DFT results

[DFT-r2SCAN] Ir2SrAs2 (I4/mmm): volume of the unit cell = 193.9 Å³, number of formula units Z = 2
[DFT-HSE06] Ru2YGeP (I4mm): volume of the unit cell (Z = 2) = 163.6 Å³
[r2SCAN+U+rVV10] V3O2F13 (P21/m): cell volume V = 484.6 Å³, number of formula units Z = 2, volume per atom = 13.46 Å³
[DFT-r2SCAN] TiMoAs2 (Pmc21): unit cell volume (Z = 2) = 133.7 Å³, volume per atom = 16.71 Å³
[PET-OMat-S (machine-learned potential)] Pb3WO5BrCl (Cmcm): unit cell volume (Z = 4) = 876.1 Å³
[DFT-PBEsol] cobalt monoselenide (Fm-3m): unit cell volume = 113.7 Å³, number of atoms in the cell = 8
[DFT-r2SCAN] In5P4Sb (I-4): unit cell volume = 548.1 Å³, number of atoms in the cell = 20
[DFT-PBEsol] ZrLi2KCsSe4 (P2): volume of the conventional unit cell = 266.7 Å³, number of formula units Z = 1, volume per atom = 29.64 Å³
[DFT-PBEsol] KNO3 (Pmmn): unit-cell volume (Z = 2) = 137.3 Å³, volume per atom = 13.73 Å³
[r2SCAN+D3(BJ)-ATM] disilver telluride (P212121): cell volume V = 274.2 Å³, number of formula units Z = 4
[DFT-PBE] CuLuSrTe3 (Cmcm): cell volume V (24 atoms) = 706.3 Å³
[DFT-PBEsol] Ti3BC3 (P4/mmm): volume of the unit cell = 67.90 Å³, number of formula units Z = 1
[PBE+D3(BJ)] ScLuO2Cl2 (P4mm): unit-cell volume = 95.97 Å³, number of formula units Z = 1
[WC] AlCu2Ti (F-43m): unit cell volume = 213.8 Å³, number of formula units Z = 4, volume per atom = 13.36 Å³
[rigid-ion Morse (force field)] Mn2SnTiO6 (R3): unit cell volume (hexagonal axes, 30 atoms) = 350.3 Å³
[DFT-PBEsol] AlGaIr2 (P4/mmm): unit cell volume = 54.31 Å³, number of formula units Z = 1
[rVV10] C18H10Cl2N2O4 (P21/c): volume of the unit cell (72 atoms) = 726.6 Å³
[rev-vdW-DF2] InAl3S4 (P63mc): cell volume V = 365.5 Å³, number of atoms in the cell = 16
[DFT-PBE] MoWS6 (P4mm): cell volume V = 263.5 Å³, number of formula units Z = 1
[BEEF-vdW] titanium monoaluminide (Cm): volume of the unit cell = 195.9 Å³, number of formula units Z = 6
[DFT-r2SCAN] hexagonal Na3Bi (P63/mmc): volume of the conventional unit cell = 245.8 Å³, number of formula units Z = 2, volume per atom = 30.72 Å³
[DFT-r2SCAN] RbCd2 (Imma): unit cell volume = 404.6 Å³, number of formula units Z = 4
[DFT-PBE] CeRhBi (Pnma): volume of the unit cell = 301.3 Å³, number of formula units Z = 4
[DFT-PBE] ZrHfGeSiO8 (I-4): unit cell volume = 248.3 Å³, number of formula units Z = 2, volume per atom = 10.35 Å³
[MS2] HfPbS3 (Pm-3m): unit cell volume = 120.1 Å³, number of atoms in the cell = 5, volume per atom = 24.01 Å³
[GFN1-xTB (tight binding)] Al3P2As (I-4m2): conventional cell volume (Z = 2) = 257.6 Å³
[AM05] AlPd2V (Fm-3m) (remark: not the ground state): unit cell volume (16 atoms) = 228.0 Å³
[GFN1-xTB (tight binding)] B1 gallium mononitride: cell volume V (Z = 4) = 88.17 Å³
[DFT-PBE] boron subarsenide (B6As): volume of the conventional unit cell (hexagonal axes, 42 atoms) = 391.1 Å³
[RPBE] InAl (P4/mmm): cell volume = 45.40 Å³, number of atoms in the cell = 2
[rVV10] carbon bisulfide (Pbcn): volume of the unit cell (Z = 4) = 301.5 Å³
[AM05] MgGaZn2Li (I-4m2): volume of the conventional unit cell = 187.0 Å³, number of formula units Z = 2, volume per atom = 18.70 Å³